Tl2Ce2MnSe6 (C2/m) was studied in r2SCAN+rVV10 shifted to the HSE06 gap, where its n at 589 nm along the indicatrix axis 45° from the crystallographic c axis equals 2.77, its index of refraction along b at a wavelength of 589 nm equals 2.78 and its refractive index at 589 nm for light polarized at 28° to a equals 3.28.